DFT results

Calculations on rhombohedral V₃Cr₃Sn₂ intermetallic [R3̄, rhombohedral] ((2,2) superlattice) with r²SCAN yield a density of 8.013 g/cm³, a mean distance to the nearest neighbour of 2.460 Å, a lattice constant a of 6.848 Å, a lattice constant c of 16.72 Å, a mean distance from V to its 14 nearest neighbours of 2.816 Å and a mean distance from Cr to its 14 nearest neighbours of 2.806 Å. With r²SCAN, we obtain for monoclinic RaLu₂F₈ (radium lutetium fluoride) [C2/m, monoclinic] a bulk over shear modulus of 2.22, a longitudinal sound speed of 4.42 km/s, a transverse sound speed of 2.34 km/s, a mean sound speed of 2.62 km/s, a Debye temperature of 324 K and a minimum lattice thermal conductivity of 0.88 W/(m K).